Calculated properties

Formula	Symmetry	Functional	Result
LiPrSb	P4/nmm	r2SCAN	unit cell volume (Z = 2) 152.6 Å³; volume per atom 25.43 Å³
CaRh$_{2}$Zn$_{2}$B	P4/mmm, no. 123	PBEsol	unit-cell volume (6 atoms) 92.97 Å³
InAl5As3P3	P3m1	PBEsol+D3(BJ)	unit cell volume (Z = 1) 262.7 Å³
TbPtAs	P4$_{2}$/mmc, no. 131	SevenNet-0 (machine-learned potential)	unit cell volume (6 atoms) 134.8 Å³